Formula  Symmetry  Case  Theory  Remark  Result
Sr6Nb2O11  P1, triclinic  -  DFT-r2SCAN  -  me* 2.00 m_0
(101)-oriented V2MnRu3 surface  P4/mmm, tetragonal  8.5 Å film  DFT-PBEsol  not the ground state  specific surface energy 3.04 J/m²